First-principles data

Sr2In3Sn3 intermetallic in Pmmm | DFT-r2SCAN | unscreened plasma energy of free electrons 6.32 eV | least unscreened plasma energy over polarisations 6.07 eV | lowest plasmon 11.95 eV | plasmonic quality −ε1/ε2 at 633 nm 1.2 | sunlight absorbed by an opaque piece 19 % | daylight through a 10 nm film 23 %
yttrium ruthenium phosphide YRuP in Pnma | DFT-r2SCAN | unscreened plasma energy of free electrons 2.12 eV | least unscreened plasma energy over polarisations 1.73 eV | lowest plasmon 19.01 eV | sunlight absorbed by an opaque piece 51 % | daylight through a 10 nm film 31 % | width of hyperbolic range 0.00 eV